Q: What does WC give for tetragonal BaMnSb2 (barium manganese antimonide) (space group I4/mmm, no. 139)?
A: The magnetic moment is 0.00 μB per formula unit.

Task: estimate the PBE result for TaCo6In (space group P63/mmc) (remark: another spin order may be lower).
Answer: magnetic moment 5.86 μB per formula unit

Q: What does r²SCAN give for orthorhombic BaCaRu2O6 (barium calcium ruthenium oxide) (space group Imm2, no. 44) (remark: another spin order may be lower)?
A: The magnetic moment is 4.0 μB per formula unit.

Task: estimate the r²SCAN+U result for monoclinic La3NdFe4O12 (lanthanum neodymium iron oxide) (space group Pm, no. 6) (remark: 4f moments left out).
Answer: magnetic moment 0.00 μB per formula unit

Task: estimate the r²SCAN+rVV10 result for orthorhombic CaVSb3 (calcium vanadium antimonide) (space group Pbcm, no. 57).
Answer: magnetic moment 0.00 μB per formula unit

Q: What does r²SCAN give for monoclinic Mg2PdH4 (magnesium palladium hydride) (space group C2/c, no. 15)?
A: The magnetic moment is 0.00 μB per formula unit.

Task: estimate the r²SCAN result for rhombohedral TiCrNi2Sb2 (titanium chromium nickel antimonide) (space group R3m, no. 160) (remark: another spin order may be lower).
Answer: magnetic moment 4.01 μB per formula unit

Task: estimate the r²SCAN+U result for monoclinic Cu2Ta4O11 (copper tantalum oxide) (space group P2_1/m, no. 11).
Answer: magnetic moment 0.00 μB per formula unit